Calculated properties

orthorhombic CuLuS3Sr [Cmcm], hole self-trapping
functional: r2SCAN
remark: no self-trapped carrier was found
self-trapping energy EST: 0.00 eV

Rb3TlPu3Se8 [R-3m]
functional: r²SCAN+rVV10
bare plasma frequency ωpl: 0.87 eV
rms electron group velocity at EF: 1.26 ×10⁵ m/s
ρλ: 170 ×10⁻¹⁶ Ω m²
smallest principal plasma frequency: 0.17 eV
maximum plasma frequency: 1.06 eV
ρ × λ (best axis): 115 ×10⁻¹⁶ Ω m²